First-principles data

compound	symmetry	system	method	remark	result
tetragonal zirconium dihydride (112)/fcc copper(100), lattice match 4	-	-	r2SCAN+rVV10	-	work of separation 2.23 J/m²; shortest distance across 1.86 Å; contact potential -1.43 eV
Sr₂Mg₃Ga₂	No. 12	-	r2SCAN	-	reflectance (450 nm) 57 %; reflectance (550 nm) 60 %; reflectance (633 nm) 65 %; reflectance (650 nm) 66 %
AgMgCo₂F₈	No. 38	-	r2SCAN+U	-	electron density of states mass 9.9 m_e; effective density of conduction states at 300 K 7.8e+20 per cm³; distance to the next conduction band of its spin 3.03 eV; hole mass 3.4 m_e; hole density of states mass 6.4 m_e; effective density of valence states at 300 K 4e+20 per cm³
V₂WO₈	No. 8	-	r2SCAN	-	elastic constant (C44) 37.4 GPa; elastic constant (C55) 50.4 GPa; elastic constant (C66) 58.1 GPa; elastic constant (C15) 7.8 GPa; elastic constant (C25) -4.1 GPa; elastic constant (C35) -2.2 GPa
Pd₅Ag₂As	No. 139	-	SCAN+rVV10	doubtful: it includes the strain energy of another functional's geometry	formation energy -0.16 eV per atom
MgTi₄AlN₂	No. 187	-	r2SCAN	-	formation energy -1.15 eV per atom
Sr₄SbNTe	No. 63	electrons as charge carriers	HSE06 with spin–orbit coupling	-	highest power factor over relaxation time (300 K) 2.7 ×10¹⁰ W/(m K² s); highest power factor over relaxation time (600 K) 7.4 ×10¹⁰ W/(m K² s); highest power factor over relaxation time (900 K) 13 ×10¹⁰ W/(m K² s)
ZnPbBi₂	No. 122	-	HISS	-	bulk modulus 40 GPa
Rb₂S₂	No. 189	-	r2SCAN+rVV10	without LO-TO splitting	highest zone-center phonon frequency 484 cm⁻¹
SrSi₂O₅	No. 64	-	GW (G₀W₀@r2SCAN)	-	computed band gap 7.66 eV
orthorhombic Pd₇Se₄(110)/hexagonal zinc oxide (10-10)	-	-	r2SCAN+rVV10	-	shortest distance across 2.15 Å
Zn₂GeSiP₄	No. 82	electrons as charge carriers	r2SCAN with spin–orbit coupling	-	Seebeck coefficient at 600 K (doping 1e+18 per cm³) -548 μV/K; Seebeck coefficient at 600 K (doping 1e+19 per cm³) -353 μV/K; Seebeck coefficient at 600 K (doping 1e+20 per cm³) -180 μV/K; Seebeck coefficient at 600 K (doping 1e+21 per cm³) -87 μV/K
TiFe₂Ir₃	No. 164	-	r2SCAN	-	shear modulus 120 GPa; Young's modulus 309 GPa
Mg₂Cu₂Au₃	No. 65	-	r2SCAN	-	interband ε2 (0.5 eV) 56; interband ε2 (0.75 eV) 29; interband ε2 (1 eV) 19; interband ε2 (1.25 eV) 21; interband ε2 (1.5 eV) 13; interband ε2 (2 eV) 10
cubic LuMg(110)/cubic strontium fluoride (111) interface	-	-	r2SCAN+rVV10 with HSE06 band edges	this method failed a lab check: a barrier's change between two metals on one substrate	electron barrier 1.88 eV; hole barrier 7.19 eV
CO₂	No. 9	-	GLLB-SC	-	computed smallest direct gap 11.45 eV